formula  space group  system  theory  remark  result
Ag2BeGeSe4  I-4  -  r2SCAN  -  E$_{form}$ -0.4 eV per atom
BiInSe2  R3m  -  r2SCAN+rVV10  -  average net Bader charge per Bi atom 1.09 e; average net Bader charge per In atom 0.62 e; average net Bader charge per Se atom -0.86 e
PtZnLa$_{2}$O$_{6}$  R$\bar{3}$  -  r2SCAN  -  root mean square atomic displacement (O, ∥ c, 298 K) 0.125 Å; u$_{rms}$ of O perpendicular to c at 298 K 0.096 Å
β-TaON  -  W at the Ta position (WTa)  HSE06  -  spectral width of the emission at T = 300 K (h⁺ capture, initial q = 0) 0.49 eV
SnGa$_{3}$Ni$_{4}$Ba$_{2}$  P$\bar{4}$m2  -  r2SCAN  -  DOS(E$_{F}$) 0.61 per eV per atom
GdRbP$_{2}$Se$_{6}$  P2$_{1}$  -  r2SCAN+rVV10  -  mean Gd spin magnetic moment including the spin polarization it induces 7 Bohr magnetons
CuAu-ordered AlCuSe$_{2}$  -  temperature: 300  r2SCAN  -  lattice thermal conductivity along the c axis at 300 K (BTE, r2SCAN) 6.73 W/m-K
Zn$_{2}$RhNb  Pmmn  -  r2SCAN  -  average atomic basin volume of niobium from Bader analysis 14.2 Å^3; average atomic basin volume of rhodium from Bader analysis 18.6 Å^3; average atomic basin volume of zinc from Bader analysis 13.3 Å^3
Ag$_{2}$SeBr$_{5}$  Cmcm  -  r2SCAN+rVV10  -  bare plasma frequency ω$_{pl}$ 2.70 eV; root mean square (RMS) electron velocity on the Fermi surface 11.2 ×10⁵ m/s; product of resistivity and mean free path 75.5 ×10⁻¹⁶ Ω m²; minimum plasma energy ħω_p 0.11 eV; largest principal plasma frequency 4.67 eV; product of resistivity and electron mean free path along the most favourable axis 25.2 ×10⁻¹⁶ Ω m²
PrCdTl  P63/mmc  -  r2SCAN  -  site-projected moment m(Pr), neglecting 4f moments 0.14 Bohr magnetons
Ni7GeSb2P2  I4/mmm  -  r2SCAN  -  Fermi-level DOS including spin-orbit effects 0.41 per eV per atom
Ta$_{3}$Te$_{4}$(60$\bar{1}$) surface  C2/m  outermost layer half a plane of Te, subsurface Ta, half a plane of Te and 2 Te  r2SCAN  -  work function 4.8 eV
Sn$_{2}$ZrSe$_{4}$  Pbam  at T = 300 K  r2SCAN+rVV10  -  phonon frequency at which cumulative κ$_{lat}$ reaches 50% of the total 43 cm-1; phonon frequency at which cumulative κ$_{lat}$ reaches 90% of the total 132 cm-1
CaP$_{2}$S$_{6}$  C2/c  at T = 600 K  r2SCAN  -  phonon frequency at which cumulative κ$_{lat}$ reaches 50% of the total 50 cm-1; phonon frequency at which cumulative κ$_{lat}$ reaches 90% of the total 451 cm-1
Na5At4Cl  I4/mmm  -  r2SCAN+rVV10 shifted to the HSE06 gap  -  zero-frequency electronic refractive index 1.92; ε$_{∞}$ 3.67; real part of the complex refractive index at 589 nm 1.98; Δn(λ → ∞) 0.007; Δn(589 nm) 0.009; V$_{d}$ 19
SrAg2GeS4  Pmn21  -  r2SCAN+rVV10 shifted to the HSE06 gap  -  a-axis refractive index at 589 nm 2.59; b-axis refractive index at 589 nm 2.47; c-axis refractive index at 589 nm 2.52
Ta$_{2}$Mn$_{3}$O$_{8}$  I4$_{1}$/a  -  r2SCAN+U  -  d ln M/d ln V 0.08; bulk modulus under hydrostatic loading 136 GPa
Co9Si4B2  I-42m  (321) surface  r2SCAN  -  surface formation energy 2.5 J/m²
SrIrAl4  Cmcm  -  r2SCAN  -  distance between the nearest iridium and aluminum atoms 2.42 Å; nearest-neighbour spacing d(Al–Al) 2.67 Å; distance between the nearest strontium and aluminum atoms 3.20 Å
hexagonal Ga2S3  P61  +1% biaxial strain in the (11-20) plane  r2SCAN  -  lowest ω$_{opt}$(Γ) (< 0 if imaginary) 44.35 cm-1
ZnMgSe$_{2}$  Pmc2$_{1}$  electron carriers  r2SCAN+SOC  -  thermoelectric power at 900 K and a carrier density of 1e+18 cm⁻³ -421 μV/K; thermoelectric power at 900 K and a carrier density of 1e+19 cm⁻³ -230 μV/K; thermoelectric power at 900 K and a carrier density of 1e+20 cm⁻³ -83 μV/K
Hg$_{3}$MgS$_{4}$  P$\bar{4}$3m  Al at the Mg position (AlMg), growth conditions most conducive to defect formation  r2SCAN+rVV10 with HSE06 band edges  further charges may be stable  defect formation enthalpy with the Fermi energy at midgap -0.63 eV
ZnMgBa$_{3}$  Cmcm  -  r2SCAN  -  imaginary dielectric function ε$_{2}$ (interband only) at 3 eV 4.8; imaginary dielectric function ε$_{2}$ (interband only) at 5 eV 2.0
HfY$_{2}$CaSe$_{6}$  R$\bar{3}$m  -  r2SCAN  -  crystal density 5.10 g/cc; energy relative to competing phases 102 meV per atom; atomization energy per atom 5.11 eV per atom